1. Na4MoO5 in No. 2: DFT-r2SCAN volume of the conventional unit cell 497.6 Å³, number of atoms in the cell 40, volume per atom 12.44 Å³